First-principles data

SrPt2ZnGa (I-4m2, #119) by r2SCAN => states at Fermi level with spin-orbit coupling 0.42 per eV per atom